Meep, on r2SCAN run on TiOsIr2 [P4/mmm] finished: dense L/S contrast of the mask = 91.5 %, mask's best-focus shift between two pitches = 12.5 nm